Calculated properties

When a Mg-for-Y substitution (MgY) in YCuS2 (Pnma, No. 62) (at the chemical potential limit most favorable to the defect) is calculated with r²SCAN with HSE06 band edges (remark: further charges may be stable), the defect formation energy at the valence band maximum (q = +1) is 1.86 eV and the defect formation energy at the valence band maximum (q = -1) is 1.43 eV.
We ran r²SCAN with HSE06 band edges on a Si-for-Sb substitution (SiSb) in indium antimonate (P21/c, No. 14) (at the chemical potential limit most favorable to the defect) and found that its defect formation energy at the valence band maximum (q = +1) is 2.67 eV, its defect formation energy at the valence band maximum (q = 0) is 3.16 eV and its defect formation energy at the valence band maximum (q = -1) is 4.48 eV.
When Te on the Al site (TeAl) in BaAl2Te4 (P4/nbm, No. 125) (2d site at (0.75, 0.25, 0.5), at the chemical potential limit giving the lowest defect formation energy) is calculated with r²SCAN+rVV10 with HSE06 band edges, the defect formation energy at the valence band maximum (q = +3) is 1.25 eV, the defect formation energy at the valence band maximum (q = +2) is 0.48 eV, the defect formation energy at the valence band maximum (q = +1) is 0.54 eV, the defect formation energy at the valence band maximum (q = 0) is 1.67 eV, the defect formation energy at the valence band maximum (q = -1) is 3.24 eV and the defect formation energy at the valence band maximum (q = -2) is 5.19 eV.
When a F-for-O substitution (FO) in RbBe2P3O10 (C2/c, No. 15) (Wyckoff position 8f (0.17, 0.07, 0.86), at the chemical potential limit most favorable to the defect) is calculated with r²SCAN with HSE06 band edges, the defect formation energy at the valence band maximum (q = +1) is -2.51 eV, the defect formation energy at the valence band maximum (q = 0) is 2.51 eV and the defect formation energy at the valence band maximum (q = -1) is 6.61 eV.
We ran r²SCAN with HSE06 band edges on interstitial H (H_i) in ordered inverse spinel zinc orthotitanate (at the chemical potential limit most favorable to the defect) and found that its defect formation energy at the valence band maximum (q = +1) is -1.62 eV, its defect formation energy at the valence band maximum (q = 0) is 1.96 eV and its defect formation energy at the valence band maximum (q = -1) is 6.08 eV.
We ran r²SCAN with HSE06 band edges on a Si-for-Al substitution (SiAl) in Ag2GaAlS4 (I-4, No. 82) (at the chemical potential limit most favorable to the defect) and found that its defect formation energy at the valence band maximum (q = +1) is -0.94 eV and its defect formation energy at the valence band maximum (q = -1) is 4.31 eV.
When a P interstitial (P_i) in Na4HgP2 (R-3m, No. 166) (at the chemical potential limit most favorable to the defect) is calculated with r²SCAN+rVV10 with HSE06 band edges, the defect formation energy at the valence band maximum (q = +3) is 1.47 eV, the defect formation energy at the valence band maximum (q = +2) is 0.96 eV and the defect formation energy at the valence band maximum (q = +1) is 0.91 eV.
We ran r²SCAN with HSE06 band edges on a Tb-for-Ba substitution (TbBa) in Ba2Si5N8 (Pmn21, No. 31) (2a position (0, 0.14, 0.37), optimal growth conditions for forming this defect) (remark: further charges may be stable) and found that its defect formation energy at the valence band maximum (q = 0) is 2.08 eV and its defect formation energy at the valence band maximum (q = -1) is 5.90 eV.
We ran r²SCAN+rVV10 with HSE06 band edges on S on the Mo site (SMo) in molybdenum sulfide selenide (P-6m2, No. 187) (Wyckoff position 1d (1/3, 2/3, 0.5), most favorable growth conditions for the defect) and found that its defect formation energy at the valence band maximum (q = +1) is 3.39 eV, its defect formation energy at the valence band maximum (q = 0) is 3.68 eV, its defect formation energy at the valence band maximum (q = -1) is 4.57 eV and its defect formation energy at the valence band maximum (q = -2) is 5.85 eV.
We ran r²SCAN with HSE06 band edges on a P-for-S substitution (PS) in magnesium sulfide (R3m, No. 160) (3a position (0, 0, 0.31), optimal growth conditions for forming this defect) and found that its defect formation energy at the valence band maximum (q = +3) is -0.79 eV, its defect formation energy at the valence band maximum (q = +2) is -0.36 eV, its defect formation energy at the valence band maximum (q = +1) is 0.53 eV, its defect formation energy at the valence band maximum (q = 0) is 1.73 eV and its defect formation energy at the valence band maximum (q = -1) is 3.77 eV.
We ran r²SCAN with HSE06 band edges on F on O's site in Sr3CaHf4O12 (Pm) (site 1b at 0.07 0.5 0.51, in the growth that favours it most) (remark: further charges may be stable) and found that its defect formation energy at the valence band maximum (q = +1) is -4.09 eV and its defect formation energy at the valence band maximum (q = -1) is 7.79 eV.
When an Al-for-Ti substitution (AlTi) in pseudobrookite-type magnesium dititanate (at the chemical potential limit most favorable to the defect) is calculated with r²SCAN with HSE06 band edges, the defect formation energy at the valence band maximum (q = +2) is -0.02 eV, the defect formation energy at the valence band maximum (q = +1) is 0.73 eV, the defect formation energy at the valence band maximum (q = 0) is 2.12 eV and the defect formation energy at the valence band maximum (q = -1) is 3.10 eV.
We ran r²SCAN+rVV10 with HSE06 band edges on a Zn-for-Ga substitution (ZnGa) in MgGa2SnAs4 (I-42m, No. 121) (at the chemical potential limit most favorable to the defect) and found that its defect formation energy at the valence band maximum (q = 0) is 0.89 eV and its defect formation energy at the valence band maximum (q = -1) is 0.92 eV.
We ran r²SCAN with HSE06 band edges on an O vacancy (VO) in boron oxide-II (4a position (0, 0.25, 0.93), optimal growth conditions for forming this defect) (remark: further charges may be stable) and found that its defect formation energy at the valence band maximum (q = +2) is -5.18 eV, its defect formation energy at the valence band maximum (q = +1) is -0.95 eV, its defect formation energy at the valence band maximum (q = 0) is 2.14 eV and its defect formation energy at the valence band maximum (q = -1) is 9.17 eV.
When an As interstitial (As_i) in CuPt-ordered In2AsP (at the chemical potential limit most favorable to the defect) is calculated with r²SCAN+rVV10 with HSE06 band edges (remark: further charges may be stable), the defect formation energy at the valence band maximum (q = +3) is 2.34 eV, the defect formation energy at the valence band maximum (q = +2) is 2.53 eV, the defect formation energy at the valence band maximum (q = +1) is 2.51 eV and the defect formation energy at the valence band maximum (q = -1) is 4.01 eV.
When a Ge interstitial (Ge_i) in chalcopyrite BeGeP2 (at the chemical potential limit most favorable to the defect) is calculated with r²SCAN with HSE06 band edges (remark: further charges may be stable), the defect formation energy at the valence band maximum (q = +1) is 4.27 eV and the defect formation energy at the valence band maximum (q = 0) is 4.92 eV.
When Nb on Mo's site in 2H-MoSe2 (P63/mmc) (in the growth that favours it most) is calculated with r²SCAN+rVV10 with HSE06 band edges (remark: The perfect crystal gains by a distortion that a defect or a carrier set off in another calculation, so it is probably unstable at 0 K, and these numbers are for the undistorted form), the defect formation energy at the valence band maximum (q = 0) is 0.42 eV and the defect formation energy at the valence band maximum (q = -1) is 0.51 eV.
We ran r²SCAN+rVV10 with HSE06 band edges on interstitial H in SrSeO3 (P21/c) (in the growth that favours it most) (remark: further charges may be stable) and found that its defect formation energy at the valence band maximum (q = +1) is -1.44 eV, its defect formation energy at the valence band maximum (q = 0) is 1.88 eV and its defect formation energy at the valence band maximum (q = -1) is 5.18 eV.
We ran r²SCAN with HSE06 band edges on a F-for-O substitution (FO) in α-bismuth arsenate (4e position (0.16, 0.5, 0.24), grown under conditions most conducive to this defect) and found that its defect formation energy at the valence band maximum (q = +1) is -1.81 eV, its defect formation energy at the valence band maximum (q = 0) is 1.49 eV and its defect formation energy at the valence band maximum (q = -1) is 3.58 eV.
We ran r²SCAN with HSE06 band edges on Bi vacancy in BaBi2B4O10 (P21/c) (site 4e at 0.27 0.65 0.63, in the growth that favours it most) and found that its defect formation energy at the valence band maximum (q = +3) is 3.26 eV, its defect formation energy at the valence band maximum (q = +2) is 3.03 eV, its defect formation energy at the valence band maximum (q = +1) is 3.71 eV, its defect formation energy at the valence band maximum (q = 0) is 5.25 eV, its defect formation energy at the valence band maximum (q = -1) is 6.28 eV and its defect formation energy at the valence band maximum (q = -2) is 7.11 eV.
We ran r²SCAN with HSE06 band edges on Ga on the Ca site (GaCa) in calcium gallate (Pna21, No. 33) (4a position (0.18, 0.49, 0.05), optimal growth conditions for forming this defect) and found that its defect formation energy at the valence band maximum (q = +1) is -2.22 eV and its defect formation energy at the valence band maximum (q = -1) is 6.43 eV.
When a F-for-O substitution (F_O) in V2O3(SeO4)2 (C2/c, No. 15) (8f site at (0.15, 0.12, 0.91), in equilibrium with the host's decomposition products) is calculated with r²SCAN with HSE06 band edges (remark: further charges may be stable), the defect formation energy at the valence band maximum (q = +1) is -1.86 eV and the defect formation energy at the valence band maximum (q = 0) is 0.56 eV.
We ran r²SCAN with HSE06 band edges on Li on Hg's site in HgCd2O3 (R-3m) (in equilibrium with the phases into which the crystal would decompose) and found that its defect formation energy at the valence band maximum (q = +1) is 2.40 eV, its defect formation energy at the valence band maximum (q = 0) is 2.37 eV and its defect formation energy at the valence band maximum (q = -1) is 2.77 eV.
When Sn on the Na site (SnNa) in K3Na2SnP3 (Cmce, No. 64) (defect on 8d at 0.24, 0, 0, under the growth conditions where it forms most easily) is calculated with r²SCAN+rVV10 with HSE06 band edges, the defect formation energy at the valence band maximum (q = +3) is -0.91 eV, the defect formation energy at the valence band maximum (q = +2) is -0.51 eV, the defect formation energy at the valence band maximum (q = +1) is 0.16 eV, the defect formation energy at the valence band maximum (q = 0) is 1.78 eV and the defect formation energy at the valence band maximum (q = -1) is 3.61 eV.